DFT results

TaSbO4 (space group C2/c) / r2SCAN+D4 / conventional cell volume (24 atoms): 324.2 Å³ / volume per atom: 13.51 Å³
ZnCa5O6 (space group #12) / r2SCAN+rVV10 / conventional cell volume (24 atoms): 310.6 Å³
SnSi3 (space group P3m1) / PBEsol / conventional cell volume: 92.95 Å³ / number of formula units Z: 1
In3P2As (space group #119) / GFN1-xTB (tight binding) / conventional cell volume: 324.5 Å³ / number of atoms in the cell: 12 / volume per atom: 27.05 Å³